Calculated properties

## SrSi₂O₅ (Cmce)
r2SCAN results
band edge's slope at 300 K (valence edge at a fixed lattice): 0.48 meV/K
band edge's zero point shift (valence edge at a fixed lattice): 456 meV
band edge's shift at 300 K (valence edge at a fixed lattice): 537 meV